First-principles data

Cu2AlCo3 [Amm2, no. 38] by PBEsol+DMFT → Sommerfeld coefficient γ 71.22 mJ/(mol K²)
Cu4Ti3SiGe [P-6, no. 174], fixed Hf3Cu4SiGe cell by PBEsol+DMFT → Sommerfeld coefficient γ 14.490 mJ/(mol K²)
infinite-layer CuSrO2 by PBEsol+DMFT → Sommerfeld coefficient γ 2.728 mJ/(mol K²)
PtNi3 [P63/mmc, no. 194] by PBEsol+DMFT → Sommerfeld coefficient γ 46.36 mJ/(mol K²)